First-principles data

We ran PET-OMAD-S (machine-learned potential) on the tin lead germanide SnPbGe₂ in No. 115 and found that its unit cell volume (Z = 1) is 120.4 Å³.

When Pb₂NbO₂(SeO₃)₂Cl in No. 4 is calculated with r2SCANh, the unit cell volume is 467.9 Å³ and the number of atoms in the cell is 28.